At the DFT-LDA level, cubic HgTe (#216) shows a cell volume of 265.6 Å³ and a number of atoms in the cell of 8. According to GGA-PBEsol, NbIrCo (P63/mmc) has a cell volume of 81.75 Å³ and a number of atoms in the cell of 6. According to r²SCAN, PtInGa (#216) has a cell volume of 237.4 Å³ and a number of atoms in the cell of 12. According to PET-MAD-S 1.6 (machine-learned potential), 2H-InAs has a cell volume of 113.7 Å³, a number of formula units Z of 2 and a volume per atom of 28.41 Å³. According to r²SCAN, YLuPt2In4 (Amm2) has a cell volume of 347.3 Å³ and a number of formula units Z of 2. At the r2SCAN+SOC level, PbTiO3 (#99) shows a cell volume (5 atoms) of 65.20 Å³ and a volume per atom of 13.04 Å³. At the r2SCAN+U level, FeRe2O8 (C2/m) shows a cell volume (Z = 2) of 360.8 Å³ and a volume per atom of 16.40 Å³. According to r²SCAN, Zr6MoZn (I4/mmm) has a cell volume (16 atoms) of 333.6 Å³. According to PET-MAD-S 1.6 (machine-learned potential), LaYB4C4 (#83) has a cell volume (10 atoms) of 110.1 Å³. At the MACE-MPA-0 (machine-learned potential) level, Cd6SSeTe4 (Cm) shows a cell volume of 839.5 Å³ and a number of formula units Z of 2. At the DFT-LDA level, Al3GaSe6 (#146) shows a cell volume (hexagonal axes) of 605.6 Å³ and a number of atoms in the cell of 30. According to GGA-PBEsol, MoGaO4 (#109) has a cell volume (Z = 4) of 253.4 Å³. According to r²SCAN, Ti2FeCo3Ga2 (Pn-3m) has a cell volume of 196.3 Å³, a number of atoms in the cell of 16 and a volume per atom of 12.27 Å³. At the r²SCAN level, Nb14Al6BC7 (P63/m) shows a cell volume (Z = 2) of 798.6 Å³ and a volume per atom of 14.26 Å³. According to HSE12s, Pd8Ag (#139) has a cell volume of 273.6 Å³ and a number of atoms in the cell of 18. At the GGA-PBEsol level, InCoAu2Sn2 (#71) shows a cell volume (Z = 2) of 230.9 Å³. According to r²SCAN, α-quartz SiO2 has a cell volume (9 atoms) of 113.6 Å³ and a volume per atom of 12.62 Å³. According to HSE, NaAgGaAlO4 (Pc) has a cell volume of 209.0 Å³, a number of formula units Z of 2 and a volume per atom of 13.06 Å³. At the MACE-MPA-0 (machine-learned potential) level, In2CO (I-42d) shows a cell volume (16 atoms) of 264.4 Å³. At the r²SCAN level, WRu (#123) shows a cell volume (Z = 1) of 29.60 Å³ and a volume per atom of 14.80 Å³. At the r2SCAN+D3(BJ)-ATM level, Ca4PBiBr2 (#10) shows a cell volume of 235.9 Å³ and a number of atoms in the cell of 8. According to r2SCAN+rVV10, BiSc2Se5 (C2/m) has a cell volume of 838.7 Å³ and a number of atoms in the cell of 32. At the r2SCAN+rVV10 level, Tb6CoTe2 (Pmc21) shows a cell volume of 472.0 Å³ and a number of formula units Z of 2. According to HSE, RbHgF3 (#62) has a cell volume (Z = 4) of 371.6 Å³.